- β-SrSi2: HSE06 + spin-orbit coupling intrinsic electrical conductivity divided by the relaxation time at 300 K 300 ×10¹⁸ per Ω m s, intrinsic electrical conductivity divided by the relaxation time at 600 K 310 ×10¹⁸ per Ω m s, intrinsic electrical conductivity divided by the relaxation time at 900 K 310 ×10¹⁸ per Ω m s